* GaRhV₆ (Pm3̄, no. 200): DFT-PBEsol unit cell volume (8 atoms) 105.0 Å³
* SnZrO₄ (Pmma, no. 51): DFT-PBEsol volume of the conventional unit cell (24 atoms) 299.1 Å³
* BeBr2 (Ibam): r2SCAN+rVV10 volume of the conventional unit cell 313.7 Å³, number of atoms in the cell 12
* Pt₈Rh (I4/mmm, no. 139): DFT (r2SCAN) conventional cell volume (18 atoms) 273.8 Å³
* Al₄AuRh₅Fe₂ (I4/mmm, no. 139): MACE-MPA-0 (machine-learned potential) (remark: doubtful: it relaxed to a cell whose proportions differ from the given one's by over 8%) volume of the conventional unit cell (24 atoms) 335.8 Å³
* LuSc3S4F4 (I4mm): SevenNet-0+D3(BJ) (machine-learned potential) unit cell volume 337.3 Å³, number of formula units Z 2, volume per atom 14.05 Å³
* Sn₂PbSrO₆ (P4/mmm, no. 123): DFT-PBE unit-cell volume (10 atoms) 139.5 Å³, volume per atom 13.95 Å³
* L12 Rh₃Sc: rVV10 conventional cell volume 61.92 Å³, number of formula units Z 1, volume per atom 15.48 Å³
* HgBa₂As₂ (Ibam, no. 72): r2SCAN+rVV10 volume of the conventional unit cell (Z = 4) 652.8 Å³
* Cs2LuYSi2S8 (P1): DFT (r2SCAN) cell volume 377.2 Å³, number of atoms in the cell 14
* cubic perovskite PbCsBr₃: PET-OMat-S (machine-learned potential) cell volume 216.7 Å³, number of formula units Z 1, volume per atom 43.33 Å³
* Ba₂PF (P3m1, no. 156): r2SCAN+rVV10 volume of the unit cell 130.1 Å³, number of formula units Z 1, volume per atom 32.53 Å³
* ordered MgSi₀.₂₅Ge₀.₇₅N₂ (P4̄, no. 81): DFT (r2SCAN) volume of the conventional unit cell (16 atoms) 182.6 Å³, volume per atom 11.41 Å³
* CoRhMo₂ (P4/mmm, no. 123): hybrid DFT (HSE06) unit cell volume 53.41 Å³, number of formula units Z 1
* BeGePAs (I2₁2₁2₁, no. 24): DFT-PBEsol volume of the unit cell 294.0 Å³, number of formula units Z 4, volume per atom 18.38 Å³
* Ta3Sn (Pm-3n): r2SCAN+rVV10 volume of the conventional unit cell (Z = 2) 146.9 Å³
* Li2TiGeO5 (P4/nmm): DFT-PBEsol unit cell volume 193.1 Å³, number of atoms in the cell 18, volume per atom 10.73 Å³
* Pb2Sn4Se3Te3 (P2/m): DFT-PBEsol conventional cell volume 352.4 Å³, number of atoms in the cell 12
* AlSn₂MgSr (I4̄m2, no. 119): DFT-PBEsol conventional cell volume 264.4 Å³, number of formula units Z 2
* NiCsO₂ (Cmce, no. 64): r2SCAN+U volume of the unit cell (Z = 16) 1311 Å³, volume per atom 20.48 Å³
* PbSnSeTe (Pmm2): PET-OMat-S (machine-learned potential) cell volume V (Z = 2) 254.9 Å³
* In₃Ir₂Sr₄ (C2/m, no. 12): DFT (r2SCAN) cell volume (Z = 2) 534.2 Å³
* Cu₆RhNi (P4/mmm, no. 123): PET-OMat-S (machine-learned potential) unit cell volume 96.15 Å³, number of atoms in the cell 8, volume per atom 12.02 Å³
* GaYCaSi (Amm2, no. 38): vdW-DF unit-cell volume 197.0 Å³, number of formula units Z 2